formula & symmetry & theory & convex hull distance ΔE$_{hull}$ [meV/atom] & density ρ [g/cm^3] \\
\hline
Ni$_2$O(BO$_3$) & Pnma, No. 62 & r2SCAN+U & 10 & 5.01 \\
Tl$_2$NpO$_2$Cl$_4$ & C2/m, No. 12 & r2SCAN+U & 40 & 5.87 \\